Formula, Symmetry, System, Functional, Remark, Result
Ti3Sn, "Pm-3m, cubic", -1.6% biaxial strain in the (001) plane, HSE12s, -, ⟨v_F⟩ 2.489 10⁵ m/s; energy difference ΔE with respect to the unstrained lattice 2.251 meV/atom; average in-plane stress (tensile positive) -1.751 GPa
HfN (hafnium nitride), "P63/mmc, hexagonal", -2.25% uniaxial strain along [0001], r2SCAN+rVV10, doubtful, ⟨v_F⟩ 5.238 10⁵ m/s